When amorphous titanium lanthanum oxide (Ti0.86La0.14O1.93) is calculated with r2SCAN+rVV10 (remark: a learned potential made the glass), the phonon entropy at 300 K is 2.16 k_B per atom and the ZPE is 72.1 meV per atom.
We ran r²SCAN on La2Am (R-3m, no. 166) and found that its ΔE_hull is 23 meV per atom, its cohesive energy per atom is 3.41 eV atom⁻¹, its electronic DOS g(E_F) is 0.95 per eV per atom, its γ_bare is 6.75 mJ/(mol K²), its calculated density is 7.80 g/cm^3 and its formation enthalpy with spin-orbit coupling is -0.026 eV atom⁻¹.